Computed values

SOBr<sub>2</sub> (space group P2<sub>1</sub>/m, #11) / SevenNet-l3i5+D3(BJ) (machine-learned potential) / lowest q = 0 optical phonon frequency ν<sub>opt</sub> (minus sign if imaginary): 27.97 cm⁻¹
BaH2TeO2F4 (space group Pmn21) / r2SCAN / closest H–O contact distance: 0.98 Å / closest Te–F contact distance: 1.97 Å / closest Ba–F contact distance: 2.58 Å
CaIr<sub>2</sub>Ga<sub>2</sub> (space group Fddd, #70) / r2SCAN / magnetic moment per atom: 0.00 Bohr magnetons per atom
W<sub>2</sub>Si<sub>3</sub>C<sub>5</sub> (space group Imm2, #44), +3% strain along [010], no Poisson relaxation / r2SCAN / DOS near E<sub>F</sub> (about ±0.2 eV): 0.358 states/eV per atom / total energy per atom referenced to zero strain: 11.86 meV atom⁻¹ / uniaxial stress (tension positive): 10.75 GPa
IrSF (space group P3m1, #156) / r2SCAN+rVV10 and r2SCAN (remark: signs depend on the cell's orientation) / d<sub>15</sub>: 11.7 pC/N / d<sub>22</sub>: 0.1 pC/N / d<sub>31</sub>: -1.6 pC/N / d<sub>33</sub>: 0.1 pC/N
Ca<sub>2</sub>Pt<sub>3</sub>AuAl<sub>4</sub> (space group P-4m2, #115) / r2SCAN / Im ε<sub>inter</sub> at ħω = 0.5 eV: 111 / Im ε<sub>inter</sub> at ħω = 0.75 eV: 71 / Im ε<sub>inter</sub> at ħω = 1 eV: 44 / Im ε<sub>inter</sub> at ħω = 1.25 eV: 27 / Im ε<sub>inter</sub> at ħω = 1.5 eV: 20 / Im ε<sub>inter</sub> at ħω = 2 eV: 12
CrPt<sub>6</sub>Au (space group P4/mmm, #123), opposite spins on successive (001) layers / PBEsol / V/N: 14.9 A^3/atom
ZrNbAg (space group P4/nmm, #129) / r2SCAN / V/N: 19.2 A^3/atom